{"compound": "amorphous HfO2-Y2O3 (molar ratio 93.6:6.4)", "method": "r²SCAN+rVV10", "remark": "a learned potential made the glass; this method failed its lab check; its conductivities tend to be low", "Allen–Feldman thermal conductivity κ_AF at room temperature [W/m·K]": 0.843, "heat diffusivity at room temperature [mm²/s]": 0.333}
{"compound": "amorphous In64Hf19Si17 oxide", "method": "r²SCAN+rVV10", "remark": "a learned potential made the glass; this method failed its lab check; its conductivities tend to be low", "Allen–Feldman thermal conductivity κ_AF at room temperature [W/m·K]": 0.697, "heat diffusivity at room temperature [mm²/s]": 0.294}